Simulation summary

Calculations on euclase (BeAlSiO4(OH)) with r²SCAN yield a per-atom electron population of the occupied Al(3p) states of 0.7, a centroid of the occupied Al 3p PDOS (E_VBM = 0) of -4.19 eV, a per-atom electron population of the occupied H(1s) states of 0.3, a centroid of the occupied H 1s PDOS (E_VBM = 0) of -5.72 eV, a per-atom electron population of the occupied Si(3p) states of 0.9 and a centroid of the occupied Si 3p PDOS (E_VBM = 0) of -4.52 eV. Calculations on Er2Be2GeO7 in #113 with r²SCAN yield a per-atom electron population of the occupied Er(5d) states of 1.1, a centroid of the occupied Er 5d PDOS (E_VBM = 0) of -2.31 eV, a per-atom electron population of the occupied Ge(4s) states of 0.5, a centroid of the occupied Ge 4s PDOS (E_VBM = 0) of -7.15 eV, a per-atom electron population of the occupied Ge(4p) states of 1.0 and a centroid of the occupied Ge 4p PDOS (E_VBM = 0) of -4.33 eV. With r²SCAN, we obtain for LaYCr2C3 in #8 a per-atom electron population of the occupied La(5d) states of 2.1, a per-atom electron population of the occupied La(4f) states of 0.2, an E_F-referenced center of mass of the occupied La 4f partial DOS of -2.30 eV, a per-atom electron population of the occupied Y(4d) states of 1.9, a per-atom electron population of the occupied Cr(3d) states of 5.0 and an E_F-referenced center of mass of the occupied Cr 3d partial DOS of -2.71 eV. Calculations on Rb2Sc2UTe6 in #12 with r2SCAN+rVV10 yield a per-atom electron population of the occupied Te(5s) states of 1.7, a centroid of the occupied Te 5s PDOS (E_VBM = 0) of -10.49 eV, a per-atom electron population of the occupied Te(5p) states of 4.7 and a centroid of the occupied Te 5p PDOS (E_VBM = 0) of -2.10 eV.